First-principles data

With GGA-PBEsol, we obtain for Sc4MoAl3 (space group Fmmm) a volume of the conventional unit cell (Z = 4) of 594.5 Å³.